As0.4Ge0.3Se0.3 glass
functional: r2SCAN+rVV10
remark: a learned potential made the glass; its conductivities tend to be high
minimum thermal conductivity κ_min at room temperature from the Cahill model: 0.37 W m⁻¹ K⁻¹
high-temperature k_min from the Cahill model: 0.38 W m⁻¹ K⁻¹
speed of sound (longitudinal): 2.84 km s⁻¹
transverse sound velocity: 1.59 km s⁻¹

In0.77Si0.17Ge0.06O1.615 glass
functional: r2SCAN+rVV10
remark: a learned potential made the glass
minimum thermal conductivity κ_min at room temperature from the Cahill model: 0.88 W m⁻¹ K⁻¹
high-temperature k_min from the Cahill model: 0.98 W m⁻¹ K⁻¹
speed of sound (longitudinal): 4.93 km s⁻¹
transverse sound velocity: 2.42 km s⁻¹

amorphous In80Hf20 oxide
functional: r2SCAN+rVV10
remark: a learned potential made the glass
minimum thermal conductivity κ_min at room temperature from the Cahill model: 0.87 W m⁻¹ K⁻¹
high-temperature k_min from the Cahill model: 0.96 W m⁻¹ K⁻¹
speed of sound (longitudinal): 4.85 km s⁻¹
transverse sound velocity: 2.43 km s⁻¹

In0.17Si0.22Te0.61 glass
functional: r2SCAN+rVV10
remark: a learned potential made the glass; its conductivities tend to be high
minimum thermal conductivity κ_min at room temperature from the Cahill model: 0.25 W m⁻¹ K⁻¹
high-temperature k_min from the Cahill model: 0.25 W m⁻¹ K⁻¹
speed of sound (longitudinal): 2.35 km s⁻¹
transverse sound velocity: 1.29 km s⁻¹

60.9ZrO₂·14.9La₂O₃·13.8TiO₂·10.3SiO₂ glass
functional: r2SCAN+rVV10
remark: a learned potential made the glass
minimum thermal conductivity κ_min at room temperature from the Cahill model: 0.97 W m⁻¹ K⁻¹
high-temperature k_min from the Cahill model: 1.1 W m⁻¹ K⁻¹
speed of sound (longitudinal): 5.50 km s⁻¹
transverse sound velocity: 2.84 km s⁻¹

SiAlOxNy glass (Si:Al = 76:24, O:N = 84:16)
functional: r2SCAN+rVV10
remark: a learned potential made the glass
minimum thermal conductivity κ_min at room temperature from the Cahill model: 1.2 W m⁻¹ K⁻¹
high-temperature k_min from the Cahill model: 1.5 W m⁻¹ K⁻¹
speed of sound (longitudinal): 6.89 km s⁻¹
transverse sound velocity: 4.00 km s⁻¹

amorphous Zn49Ge22Hf17Sn12 oxide
functional: r2SCAN+rVV10
remark: a learned potential made the glass
minimum thermal conductivity κ_min at room temperature from the Cahill model: 0.94 W m⁻¹ K⁻¹
high-temperature k_min from the Cahill model: 1.0 W m⁻¹ K⁻¹
speed of sound (longitudinal): 4.89 km s⁻¹
transverse sound velocity: 2.53 km s⁻¹

HfScSiOxNy glass (Hf:Sc:Si = 82:12:6, O:N = 70:30)
functional: r2SCAN+rVV10
remark: a learned potential made the glass
minimum thermal conductivity κ_min at room temperature from the Cahill model: 0.90 W m⁻¹ K⁻¹
high-temperature k_min from the Cahill model: 1.0 W m⁻¹ K⁻¹
speed of sound (longitudinal): 4.78 km s⁻¹
transverse sound velocity: 2.47 km s⁻¹